Simulation summary

| Crystal | Symmetry | Functional | Result | lab value |
|---|---|---|---|---|
| beta-lithium phosphate (Li3PO4) | Pmn2<sub>1</sub>, #31 | DFT (r2SCAN) | vibrational entropy (50 K) 3.2 J/(mol K); vibrational entropy (100 K) 16.8 J/(mol K); vibrational entropy (200 K) 59.2 J/(mol K); vibrational entropy (298 K) 103.2 J/(mol K); vibrational entropy (600 K) 210.4 J/(mol K); vibrational entropy (1000 K) 303.2 J/(mol K) | Li3PO4 (orthorhombic): standard entropy 105 J/(mol K) |
| CaFe<sub>2</sub>O<sub>2</sub>(PO<sub>4</sub>)<sub>2</sub> | Fddd, #70 | r2SCAN+U | energy above hull 118 meV/atom; states at Fermi level 0.03 per eV per atom; unenhanced Sommerfeld coefficient 1.1 mJ/(mol K²); density 3.80 g/cm³ | - |
| TaMoCo<sub>5</sub>Rh | P4/mmm, #123 | PBEsol+DMFT | electronic heat capacity coefficient γ 27.008 mJ/(mol K²) | - |
| CuMnSbS4 | Imma | DFT (r2SCAN) | vibrational entropy (50 K) 21.0 J/(mol K); vibrational entropy (100 K) 70.0 J/(mol K); vibrational entropy (200 K) 158.2 J/(mol K); vibrational entropy (298 K) 220.5 J/(mol K); vibrational entropy (600 K) 337.4 J/(mol K); vibrational entropy (1000 K) 425.6 J/(mol K) | - |